We ran GGA-PBEsol on zinc-blende Si0.5Ge0.5 (F-43m) and found that its modulus of rigidity (Hill average) is 57.67 GPa, its aggregate Young's modulus Y (VRH) is 139.9 GPa, its c11 is 138.6 GPa, its c12 is 52.51 GPa, its c44 is 70.14 GPa and its highest Γ-point phonon frequency of the simulation cell is 406.6 1/cm.
When TlCuTe (Pnma) is calculated with r²SCAN, the electronic part of the relative permittivity (εel) is 20.45.